First-principles data

[r²SCAN] TiTaCrRh (P4mm): principal EFG component V_zz at the Ti site = -0.57 ×10²¹ V/m², EFG asymmetry parameter η at the Ti site = 0.00, magnitude of C_Q(Ti) = 3.38 MHz, highest-frequency Ti NQR line = 0.724 MHz, principal EFG component V_zz at the Ta site = 2.38 ×10²¹ V/m², EFG asymmetry parameter η at the Ta site = 0.00